First-principles data

[r²SCAN] Ba2Zn4Al3Sn in P-4m2: L* (CIELAB colour) = 79, a* = 4, b* value = -3, C* = 5
[r²SCAN] FeTh8S17 in #12: hull distance = 7 meV/atom, E_coh per atom = 6.11 eV atom⁻¹, crystallographic density Dx = 6.53 g/cm³, formation energy with SOC = -2.169 eV atom⁻¹
[r²SCAN] IrV2S4 in C2/m: electric field gradient Vzz at V = 2.72 ×10²¹ V/m², ηQ(V) = 0.40, size of the V NMR quadrupolar coupling CQ = 3.42 MHz, V NQR frequency ν_NQR (highest line) = 0.721 MHz
[r²SCAN+rVV10] La3AlC3 in #51: reflectivity for light of wavelength 450 nm = 35 %, reflectivity for light of wavelength 550 nm = 40 %, reflectivity for light of wavelength 633 nm = 47 %, reflectivity for light of wavelength 650 nm = 48 %
[r²SCAN] Y4CuC2S in P-6m2: Re(ε) at 633 nm = 13, dielectric loss factor ε″ at 633 nm wavelength = 13
[r²SCAN] K3GeF7 in #127: hull distance = 9 meV/atom, E_coh per atom = 4.12 eV atom⁻¹, crystallographic density Dx = 3.18 g/cm³
[r²SCAN+rVV10] AuSO4 in Pbca: in-plane electron mass = 16 mₑ, electron density-of-states effective mass = 11 mₑ, effective conduction band density of states (300 K) = 9.5e+20 cm⁻³, energy distance from the lowest conduction band to the next = 0.00 eV, effective hole mass = 8.1 mₑ, hole effective mass parallel to the layers = 6.0 mₑ
[r²SCAN] SrSb2O6 in #193: dE_g/dP = 42.6 meV/GPa, calculated ∂Eg/∂(ln V) = -3.98 eV, calculated change in the smallest direct energy gap per unit volumetric strain = -5.32 eV, bulk modulus B = 93.5 GPa